Simulation summary

FrYS2 in R-3m, No. 166 was studied in r2SCAN+rVV10, where its d_NN(Y–S) equals 2.77 Å and its d_NN(Fr–S) equals 3.53 Å.
Within r2SCAN+rVV10, the (010) facet of Ca2ScGaTe5 in Cmc2_1, No. 36 (terminated by Te over Te, from the bulk band edges) is found to have a surface electron affinity of 4.61 eV.
ZnBeO2 in I-42d was studied in DFT (r2SCAN), where its shear modulus equals 88 GPa and its elastic modulus equals 227 GPa.
Within r2SCAN+rVV10, a film of ZnF2 (100) (P4_2/mnm) on Si3N4 (10-10) (P31c) is found to have an ideal work of separation of 3.59 J/m^2, a shortest interfacial contact distance of 1.62 Å and an interfacial dipole energy of -1.44 eV.
Within DFT (PBEsol), NbAgRu in P6_3/mmc, No. 194 (on the lattice of NbCuAg) is found to have a lowest zone-center optical phonon frequency (negative if imaginary) of -68.44 cm⁻¹.
Within r2SCAN with HSE06 band edges, C_P in MgSiAsP in Cc, No. 9 is found to have a (0/-) defect level above the top of the valence band of 0.05 eV and a (0/-) defect level below the bottom of the conduction band of 1.82 eV.
F_Se in YCuSe2 in P2/m, No. 10 (site 2n at 0.26 0.5 0.17) was studied in hybrid DFT (HSE06), where its (+/0) defect level above the top of the valence band equals 1.58 eV and its (+/0) defect level below the bottom of the conduction band equals 0.02 eV.
NdAg3Te3 in R-3, No. 148 was studied in DFT (r2SCAN), where its B_0 equals 38 GPa.
Within DFT (r2SCAN), Hf2ZrIrCu2Al3 in Amm2 is found to have a reflectivity (450 nm) of 48 %, a reflectivity (550 nm) of 51 %, a reflectivity (633 nm) of 52 % and a reflectivity (650 nm) of 51 %.
Within PBEsol+D3, RbKTe in P4/nmm, No. 129 is found to have a formation enthalpy of -1.10 eV per atom.
Within DFT (r2SCAN), CuNi2Co3S8 in R3m is found to have an absolute value of the nuclear quadrupole coupling constant of cobalt of 28.9 MHz and a highest nuclear quadrupole resonance frequency of cobalt of 6.17 MHz.
Al6C3N2 in R-3m, No. 166 was studied in hybrid DFT (HSE06), where its calculated band-gap energy equals 0.40 eV.
Within r2SCAN+rVV10 with HSE06 band edges, Al2O3 (100) (C2/m)/CdS (100) (F-43m) is found to have a valence band offset (film relative to the substrate) of -1.86 eV and a conduction band offset (film relative to the substrate) of 2.67 eV.
NiPdPtAl in I-4m2, No. 119 was studied in DFT (r2SCAN), where its unscreened plasma frequency equals 5.03 eV, its r.m.s. Fermi speed equals 5.00 ×10⁵ m/s, its resistivity–mean free path product (ρλ) equals 12.3 ×10⁻¹⁶ Ω m², its ħω_p,min equals 4.46 eV, its plasma frequency along the direction where it is highest equals 5.28 eV and its ρ × λ (best axis) equals 11.3 ×10⁻¹⁶ Ω m².
La3YNi4 in Pmm2, No. 25 was studied in DFT (r2SCAN), where its volume per atom equals 22.0 Å³/atom.
Within hybrid DFT (HSE06), Sn_Ge in MgAg2GeS4 in Pmn2_1, No. 31 (1 in 4) is found to have an energy of substitution of -0.02 eV.